HSE06 run on ordered Ga0.75Al0.25P0.25As0.75 [Pmm2, #25] finished: calculated VBM–CBM gap = 1.81 eV